Compound; Symmetry; Method; Electron density of states mass [m_e]; Effective density of conduction states at 300 K [per cm³]; Distance to the next conduction band [eV]; Hole mass [m_e]; Hole density of states mass [m_e]; Effective density of valence states at 300 K [per cm³]
C7H6AgF3N2O2; P-1; r2SCAN+rVV10; 5.7; 3.4e+20; 0.12; 4.5; 4.3; 2.2e+20
rubidium lithium chromium oxide RbLiCrO4; P63; r2SCAN; 14; 1.3e+21; 0.00; 6.8; 12; 1e+21